Simulation summary

Formula; Space group; Method; Remark; Result
Co-Ni-Li compound CoNi12Li3; P4/mmm, tetragonal; DFT (PBEsol); another spin order may be lower; magnetic moment 8.04 μB/formula unit
NbV2ReS8 (niobium vanadium rhenium sulfide); P3m1, trigonal; DFT-LDA; doubtful; magnetic moment per formula unit 0.02 μB
CdZnTe2; P-4m2; r²SCAN+rVV10; -; total magnetic moment 0.00 μB per formula unit
ZrVCl6 (zirconium vanadium chloride); P-31c, trigonal; r²SCAN+U+rVV10; the magnetic order is undecided; total spin moment per formula unit 0.00 μB
Rh-Zr-Ga compound Rh2ZrGa; Fm-3m, cubic; r2SCAN meta-GGA; -; net magnetic moment per formula unit 0.30 μB
KYS2 (potassium yttrium sulfide); R-3m, rhombohedral; r2SCAN meta-GGA; -; magnetic moment 0.00 μB/formula unit
Fe2P-type dimanganese phosphide; P-62m, hexagonal; r2SCAN meta-GGA; the magnetic order is undecided; net magnetic moment 4.12 μB per formula unit
VIrCoNi; Pmmm; DFT (PBEsol); -; total spin moment 0.72 μB/formula unit
Mn-Cr-Ga compound MnCr3Ga4; P4/mmm, tetragonal; DFT (PBEsol); another spin order may be lower; net magnetic moment 9.55 μB per formula unit
MnNi3F8 (manganese nickel fluoride); P2/m, monoclinic; DFT (PBEsol); another spin order may be lower; net moment per formula unit 3.0 μB
NaMn2AsTe; I4mm; r2SCAN meta-GGA; -; total spin moment 0.00 μB per formula unit
potassium hexafluorotantalate; Fm-3m, cubic; DFT (PBEsol); -; magnetic moment 0.00 μB per formula unit
Pd-Hf-In compound Pd2HfIn; Fm-3m, cubic; vdW-DF2; -; net magnetic moment per formula unit 0.00 μB
Pd6BiSb (palladium bismuth antimonide); Pmma, orthorhombic; r2SCAN meta-GGA; -; magnetic moment 0.00 μB/formula unit
GaTiSbO6; P21/c, monoclinic; r²SCAN+rVV10; -; magnetic moment 0.00 μB/formula unit
MnSe2O5; C2/c, monoclinic; HISS; other calculations of this phase find no net moment; total spin moment per formula unit 5.00 μB
YZr5N6 (yttrium zirconium nitride); P-3m1, trigonal; r2SCAN meta-GGA; -; total magnetic moment 0.00 μB/formula unit
LuB3C3; Pm-3n; r2SCAN meta-GGA; -; total magnetic moment per formula unit 0.00 μB
Ti-Pt-Ga compound TiPtGa; P63/mmc, hexagonal; DFT (PBEsol); -; magnetic moment 0.00 μB per formula unit
Sr2VF7 (strontium vanadium fluoride); P21/c, monoclinic; r²SCAN+U; -; net magnetic moment 2.0 μB/formula unit
MgSc2O4; Fd-3m; r2SCAN meta-GGA; -; magnetic moment 0.00 μB per formula unit
Mn3B4 (manganese boride); Immm, orthorhombic; r2SCAN meta-GGA; -; magnetic moment 6.55 μB per formula unit
BaPtAs (barium platinum arsenide); P213, cubic; r2SCAN meta-GGA; -; total spin moment per formula unit 0.00 μB
CdZn4O5 (cadmium zinc oxide); I-4m2, tetragonal; HSE06+D3; -; total magnetic moment per formula unit 0.00 μB